DFT results

| crystal | symmetry | method | remark | result |
|---|---|---|---|---|
| Fe3O2(PO4)2 | P21/c | r²SCAN+U and HSE06 | - | frequency of the strongest IR mode 1140 cm^-1; highest infrared intensity among the vibrational modes 2798 km/mol; total IR intensity 19178 km/mol; highest polar longitudinal optical phonon frequency 1247 cm^-1 |
| amorphous Zr78Ni22 | - | r²SCAN | a learned potential made the glass | mass per unit volume 6.89 g/cm³ |